Computed values

the LiCaAs(001) surface in Pnma (slab thickness = 11.8 Å) was studied in DFT (r2SCAN), where its E_vac − E_VBM equals 2.69 eV.

Cl_S (site 1 of 2) in a sheet of TiS2I2 (1 out of 12) was studied in DFT (PBEsol) (remark: doubtful), where its E_vac − E_VBM equals 5.53 eV.